Computed values

[r2SCAN with spin–orbit coupling] SrBr2·H2O (Pnma), holes: Seebeck coefficient at 600 K (doping 1e+18 per cm³) = 660 μV/K, Seebeck coefficient at 600 K (doping 1e+19 per cm³) = 462 μV/K, Seebeck coefficient at 600 K (doping 1e+20 per cm³) = 270 μV/K, Seebeck coefficient at 600 K (doping 1e+21 per cm³) = 112 μV/K
[HSE06 hybrid DFT] LiCuScF6 (P42nm): sizes of the largest moments within atomic spheres (Cu) = 0.85 μB
[HSE06 hybrid DFT] scandium indium gallium nitride Sc2In3Ga3N8 (P3m1), silicon incorporated on the gallium sublattice (site 1 of 3), 1 of 12 replaced: calculated gap between filled and empty levels = 0.000 eV
[r2SCAN with HSE06 band edges] Hf3GeO8 (P-43m), interstitial germanium, under the most favorable growth conditions for the defect: formation energy with Fermi level at valence band top (charge -2) = 16.02 eV
[r2SCAN+rVV10] Sr2SbI (R-3m): energy above hull = 9 meV/atom, cohesive energy = 3.61 eV/atom, density = 4.48 g/cm³, formation energy with spin-orbit coupling = -1.570 eV/atom
[r2SCAN with spin–orbit coupling] rubidium lithium tin sulfide RbLiSnS2 (C2/m): valence spin splitting = 0.00 meV, valence spin splitting coefficient α = 0.00 eV Å, conduction spin splitting = 0.00 meV, conduction spin splitting coefficient α = 0.00 eV Å
[r2SCAN+U] strontium cobalt ruthenium oxide Sr3CoRuO6 (C2/c), neutral cobalt vacancy, at the Co-rich extreme: formation energy = 0.60 eV
[r2SCAN meta-GGA] silver bismuth aluminum sulfide Ag2BiAlS4 (Pmn21) (remark: without LO-TO splitting): highest zone-center phonon = 458 cm-1
[r2SCAN+rVV10] yttrium bismuth oxide Y2Bi2O (C2/m): formation energy = -1.86 eV/atom
[r2SCAN with HSE06 band edges] Ga3Al2P3S3 (Pmm2), chromium incorporated on the gallium sublattice, site multiplicity 2, Wyckoff letter h, frac. coords 0.5 0.17 0.49: unpaired electrons (charge +1) = 2, unpaired electrons (charge 0) = 3, unpaired electrons (charge -1) = 4, unpaired electrons (charge -2) = 5
[AM05] SnGeC4 (Cm): volume = 12.1 Å³/atom
[r2SCAN+U] CrGeVO6 (P42nm): volume = 9.7 Å³/atom
[r2SCAN meta-GGA] cesium yttrium zinc fluoride Cs2YZn3F12 (R-3m): colour CIELAB (L*) = 16, colour CIELAB (a*) = 5, colour CIELAB (b*) = -1, colour CIELAB (C*) = 5
[DFT-LDA] ZrPtIn5 intermetallic (P4/mmm): formation energy = -0.33 eV/atom
[r2SCAN meta-GGA] CaCe2Se2F4 (I4/mmm): energy above hull = 9 meV/atom, cohesive energy = 5.63 eV/atom, density = 5.71 g/cm³
[r2SCAN+rVV10] tin selenide Sn5Se6 (C2/m): resistivity times mean free path along worst axis = 42.3 ×10⁻¹⁶ Ω m²